{"formula": "NaTa3N4", "sg": "P-3m1", "xc": "DFT-r2SCAN", "total spin moment per formula unit [μB]": 0.00}
{"formula": "columbite-type NiV2O6", "xc": "r2SCAN+U", "magnetic moment per formula unit [μB]": 2.00}
{"formula": "K2MnVO4", "sg": "Pc", "xc": "r2SCAN+U", "magnetic moment [μB per formula unit]": 0.00}
{"formula": "AuHf4Te8", "sg": "P-3m1", "xc": "DFT-r2SCAN", "net moment per formula unit [μB]": 0.00}
{"formula": "Ti2W3N6", "sg": "P6_3/mcm", "xc": "DFT-r2SCAN", "net magnetic moment [μB/formula unit]": 2.00}
{"formula": "Sc2Be2C2S", "sg": "P6_3/mmc", "xc": "DFT-r2SCAN", "total magnetic moment per formula unit [μB]": 0.00}
{"formula": "WCoGe", "sg": "P-62m", "xc": "DFT-r2SCAN", "remark": "another spin order may be lower", "magnetic moment [μB per formula unit]": 1.54}
{"formula": "RbTlBr2", "sg": "Fm-3m", "xc": "r2SCAN+rVV10", "magnetic moment per formula unit [μB]": 0.00}
{"formula": "MgFe2RuO6", "sg": "R3", "xc": "DFT-r2SCAN", "total magnetic moment per formula unit [μB]": 2.0}
{"formula": "CoCu4", "sg": "C2/m", "xc": "WC", "remark": "another spin order may be lower", "net magnetic moment [μB per formula unit]": 1.47}
{"formula": "Fe2Co", "sg": "Fmmm", "xc": "DFT-PBEsol", "remark": "another spin order may be lower", "total spin moment per formula unit [μB]": 6.68}
{"formula": "TaCoTi", "sg": "P3m1", "xc": "AM05", "remark": "another spin order may be lower", "total spin moment [μB per formula unit]": 0.50}
{"formula": "Mn16Cr7RhO32", "sg": "P-1", "xc": "DFT-HSE06", "remark": "the magnetic order is undecided", "total magnetization [μB per formula unit]": 3.00}
{"formula": "Ce2Ni2Sn", "sg": "Immm", "xc": "DFT-PBE", "total magnetic moment [μB/formula unit]": 1.46}
{"formula": "RbTiF5", "sg": "I4/mmm", "xc": "r2SCAN+rVV10", "magnetic moment per formula unit [μB]": 0.00}
{"formula": "K2GdReH6", "sg": "Fm-3m", "xc": "DFT-r2SCAN", "total magnetization [μB per formula unit]": 7.0}
{"formula": "CaCu2In", "sg": "Fm-3m", "xc": "DFT-r2SCAN", "magnetic moment [μB per formula unit]": 0.00}
{"formula": "Y2FeSi2", "sg": "C2/m", "xc": "DFT-PBE", "total spin moment [μB/formula unit]": 0.00}
{"formula": "VCo2B", "sg": "Pnma", "xc": "DFT-r2SCAN", "total magnetization [μB per formula unit]": 0.00}
{"formula": "EuBi3", "sg": "Pm-3m", "xc": "DFT-r2SCAN", "net magnetic moment [μB per formula unit]": 0.00}
{"formula": "Ag2GeF6", "sg": "P321", "xc": "DFT-HSE06", "total magnetic moment [μB per formula unit]": 0.00}
{"formula": "Li3Mn2TiSe6", "sg": "C2/m", "xc": "DFT-r2SCAN", "net magnetic moment [μB/formula unit]": 9.0}
{"formula": "Ag2PdCl6", "sg": "C2/m", "xc": "DFT-r2SCAN", "magnetic moment [μB/formula unit]": 0.00}
{"formula": "TiTaCo2", "sg": "Fm-3m", "xc": "DFT-r2SCAN", "net magnetic moment [μB per formula unit]": 2.86}
{"formula": "perovskite SmCrO3", "xc": "r2SCAN+D4", "remark": "in its own antiferromagnetic order; 4f moments left out", "net magnetic moment [μB per formula unit]": 0.00}
{"formula": "Ba2LaTaO6", "sg": "Fm-3m", "xc": "DFT-r2SCAN", "total spin moment [μB per formula unit]": 0.00}
{"formula": "BaTa2O6", "sg": "P63/mcm", "xc": "DFT-PBE", "total magnetic moment [μB per formula unit]": 0.00}
{"formula": "Ca3B2N3", "sg": "Cmmm", "xc": "DFT-r2SCAN", "net magnetic moment [μB/formula unit]": 0.00}
{"formula": "Ba2RuNbO6", "sg": "P4/mmm", "xc": "DFT-r2SCAN", "remark": "another spin order may be lower", "magnetic moment per formula unit [μB]": 1.21}
{"formula": "Ca2YMg", "sg": "P4mm", "xc": "DFT-r2SCAN", "total magnetization [μB per formula unit]": 0.00}
{"formula": "ThPo", "sg": "Pm-3m", "xc": "DFT-r2SCAN", "magnetic moment [μB/formula unit]": 0.00}
{"formula": "BaTeSe2", "sg": "P-42_1m", "xc": "r2SCAN+rVV10", "magnetic moment [μB/formula unit]": 0.00}